First-principles data

CuCdSn2Sb4 [I-4] by PET-OMat-S (machine-learned potential) → lowest zone-centre optic mode frequency (negative when imaginary) 35.34 cm^-1
AgTi(SO4)2 [C2/m] by r²SCAN+U → second-order elastic constant C46 11.8 GPa